Computed values

Al2AsP (I-42d), (110) facet, Al2AsP-terminated, with Al2AsP beneath | r2SCAN | surface energy: 0.9 J m⁻²
Ba4Sb2S (I4/mmm) | r2SCAN | density ρ: 4.454 g/cc | mean nearest-neighbour distance: 3.159 Å | unit-cell parameter a: 5.810 Å | cell parameter along the c axis: 18.23 Å | mean bond length between the Ba site and its 2 nearest neighbours: 3.127 Å
SnSi3 (P-4m2) | HSE06 (remark: doubtful: it includes the strain energy of another functional's geometry) | E_form: 0.1 eV atom⁻¹
barium platinum sulfide BaPt2S3 (P41212) | r2SCAN | electron eff. mass (ab plane): 1.7 mₑ | electron effective mass along c: 1.0 mₑ
BaSr2(AsO4)2 (R-3m) | r2SCAN | B0: 87 GPa
Ir4MgZnHf2 (I4/mmm) | SCAN (remark: doubtful: it includes the strain energy of another functional's geometry) | E_form: -0.9 eV atom⁻¹
chromium titanium oxide Cr2TiO5 (Cmcm), T/K = 600 | r2SCAN+U | phononic part of the thermal conductivity: 13 W/(m·K) | lattice thermal conductivity without isotope scattering: 13 W/(m·K) | phonon thermal conductivity for a grain size of 100 nm: 8.2 W/(m·K) | phonon thermal diffusivity: 3.9 mm²/s | volumetric heat capacity at constant volume: 3.41 MJ/(m³ K) | heat-capacity-weighted anharmonic phonon linewidth as a percentage of frequency: 2.2
calcium nickel platinum oxide Ca2NiPtO6 (P21/c) | HSE06 | maximum magnitude of the atomic-sphere moment μ(Ni): 1.57 μ_B | maximum magnitude of the atomic-sphere moment μ(Pt): 0.54 μ_B | maximum magnitude of the atomic-sphere moment μ(O): 0.15 μ_B